Computed values

RhCuZnIn [No. 216] was studied in r2SCAN, where its nearest-neighbour bond length d(Cu–Zn) equals 2.68 Å, its nearest-neighbour bond length d(Rh–In) equals 2.68 Å and its nearest-neighbour bond length d(Rh–Zn) equals 2.68 Å.

Within r2SCAN+rVV10, AgS3Br [No. 2] is found to have a smallest sulfur–sulfur separation d_min of 2.06 Å and a nearest-neighbour bond length d(Ag–Br) of 2.74 Å.

Na3CuFe3O8 [No. 166] was studied in r2SCAN+U, where its nearest-neighbour bond length d(Cu–O) equals 1.99 Å, its nearest-neighbour bond length d(Fe–O) equals 2.01 Å and its nearest-neighbour bond length d(Na–O) equals 2.35 Å.

FeSe2 [No. 64] was studied in r2SCAN+rVV10, where its nearest-neighbour bond length d(Fe–Se) equals 2.40 Å.

Within r2SCAN, PaPt6In [No. 123] is found to have a nearest-neighbour bond length d(Pa–Pt) of 2.88 Å, a smallest platinum–platinum separation d_min of 2.88 Å and a nearest-neighbour bond length d(Pt–In) of 2.89 Å.

Within r2SCAN, Sc12Co6Ru [No. 204] is found to have a smallest cobalt–cobalt separation d_min of 2.16 Å, a nearest-neighbour bond length d(Sc–Co) of 2.50 Å and a nearest-neighbour bond length d(Sc–Ru) of 3.08 Å.

Within r2SCAN, BiO2 [No. 52] is found to have a nearest-neighbour bond length d(Bi–O) of 2.09 Å.

V6Mo5Ru [No. 71] was studied in r2SCAN, where its nearest-neighbour bond length d(V–Mo) equals 2.62 Å and its nearest-neighbour bond length d(V–Ru) equals 2.63 Å.

Within r2SCAN, La5Co2Sn [No. 140] is found to have a nearest-neighbour bond length d(La–Co) of 2.94 Å and a nearest-neighbour bond length d(La–Sn) of 3.45 Å.

Within r2SCAN, Ca2RhCuGa [Imm2] is found to have a nearest-neighbour bond length d(Rh–Ga) of 2.48 Å, a nearest-neighbour bond length d(Cu–Ga) of 2.53 Å and a nearest-neighbour bond length d(Ca–Rh) of 3.04 Å.

beta-Ag8SnSe6 was studied in r2SCAN, where its nearest-neighbour bond length d(Sn–Se) equals 2.52 Å and its nearest-neighbour bond length d(Ag–Se) equals 2.55 Å.

Within r2SCAN, CsBe2PuF8 [No. 155] is found to have a nearest-neighbour bond length d(Be–F) of 1.48 Å, a nearest-neighbour bond length d(Pu–F) of 2.30 Å and a nearest-neighbour bond length d(Cs–F) of 3.07 Å.

Within r2SCAN, BaMgIrO6 [No. 149] is found to have a nearest-neighbour bond length d(Ir–O) of 1.87 Å, a nearest-neighbour bond length d(Mg–O) of 2.05 Å and a nearest-neighbour bond length d(Ba–O) of 2.68 Å.

C10H11NO2S [No. 2] was studied in r2SCAN+rVV10, where its nearest-neighbour bond length d(H–N) equals 1.02 Å, its nearest-neighbour bond length d(C–H) equals 1.08 Å, its nearest-neighbour bond length d(C–O) equals 1.23 Å, its nearest-neighbour bond length d(C–N) equals 1.35 Å, its smallest carbon–carbon separation d_min equals 1.38 Å and its nearest-neighbour bond length d(C–S) equals 1.67 Å.

SrZn2Sn2 [No. 11] was studied in r2SCAN, where its nearest-neighbour bond length d(Zn–Sn) equals 2.62 Å and its nearest-neighbour bond length d(Sr–Zn) equals 3.46 Å.

Within r2SCAN, CaMn3V4O12 [Im-3] is found to have a nearest-neighbour bond length d(Mn–O) of 1.95 Å, a nearest-neighbour bond length d(V–O) of 1.96 Å and a nearest-neighbour bond length d(Ca–O) of 2.62 Å.

Within r2SCAN, Zr6Tl2H [Fm-3m] is found to have a nearest-neighbour bond length d(Zr–H) of 2.25 Å and a nearest-neighbour bond length d(Zr–Tl) of 3.17 Å.

Within r2SCAN, Au8Sn2Bi [No. 12] is found to have a smallest gold–gold separation d_min of 2.71 Å, a nearest-neighbour bond length d(Au–Sn) of 2.84 Å and a nearest-neighbour bond length d(Au–Bi) of 3.07 Å.

Within r2SCAN, Sc2Mn2Sn2C [C2/m] is found to have a nearest-neighbour bond length d(Mn–C) of 1.94 Å, a nearest-neighbour bond length d(Sc–C) of 2.30 Å and a nearest-neighbour bond length d(Mn–Sn) of 2.74 Å.

Within r2SCAN, Ti3Pd12Al [No. 123] is found to have a nearest-neighbour bond length d(Ti–Pd) of 2.69 Å, a smallest palladium–palladium separation d_min of 2.74 Å and a nearest-neighbour bond length d(Pd–Al) of 2.75 Å.

Mn2CoRhAs2 [Pm] was studied in r2SCAN, where its nearest-neighbour bond length d(Co–As) equals 2.31 Å, its nearest-neighbour bond length d(Rh–As) equals 2.43 Å and its nearest-neighbour bond length d(Mn–As) equals 2.49 Å.

Ta4FeB [No. 124] was studied in r2SCAN, where its smallest boron–boron separation d_min equals 2.46 Å, its smallest iron–iron separation d_min equals 2.46 Å and its nearest-neighbour bond length d(Ta–B) equals 2.48 Å.

Within r2SCAN+rVV10, Cd2TeSe [No. 122] is found to have a nearest-neighbour bond length d(Cd–Se) of 2.65 Å and a nearest-neighbour bond length d(Cd–Te) of 2.81 Å.

BaRh3Ge6 [No. 63] was studied in r2SCAN, where its nearest-neighbour bond length d(Rh–Ge) equals 2.35 Å and its nearest-neighbour bond length d(Ba–Ge) equals 3.29 Å.

Nb2GaAl [No. 11] was studied in r2SCAN, where its nearest-neighbour bond length d(Ga–Al) equals 2.45 Å, its nearest-neighbour bond length d(Nb–Ga) equals 2.65 Å and its nearest-neighbour bond length d(Nb–Al) equals 2.66 Å.

La4Ru2In [No. 1] was studied in r2SCAN, where its nearest-neighbour bond length d(La–Ru) equals 2.36 Å and its nearest-neighbour bond length d(Ru–In) equals 2.80 Å.

BiAsO4 [No. 141] was studied in r2SCAN, where its nearest-neighbour bond length d(As–O) equals 1.69 Å and its nearest-neighbour bond length d(Bi–O) equals 2.40 Å.

Within r2SCAN+rVV10, Ca2Bi2Se5 [P-3m1] is found to have a nearest-neighbour bond length d(Bi–Se) of 2.85 Å and a nearest-neighbour bond length d(Ca–Se) of 2.94 Å.

C9H15NO3 [P21] was studied in r2SCAN+rVV10, where its nearest-neighbour bond length d(H–O) equals 0.99 Å, its nearest-neighbour bond length d(C–H) equals 1.09 Å, its nearest-neighbour bond length d(C–N) equals 1.28 Å and its nearest-neighbour bond length d(C–O) equals 1.42 Å.

CsAgTiTe3 [P21/m] was studied in r2SCAN+rVV10, where its nearest-neighbour bond length d(Ti–Te) equals 2.71 Å, its nearest-neighbour bond length d(Ag–Te) equals 2.75 Å and its nearest-neighbour bond length d(Cs–Te) equals 3.76 Å.

Within r2SCAN+rVV10, Y3MgIn4Te8 [No. 166] is found to have a nearest-neighbour bond length d(Mg–Te) of 3.03 Å, a nearest-neighbour bond length d(Y–Te) of 3.07 Å and a nearest-neighbour bond length d(In–Te) of 3.27 Å.

Ag3SiP7 [No. 11] was studied in r2SCAN, where its smallest phosphorus–phosphorus separation d_min equals 2.18 Å, its nearest-neighbour bond length d(Si–P) equals 2.37 Å and its nearest-neighbour bond length d(Ag–P) equals 2.48 Å.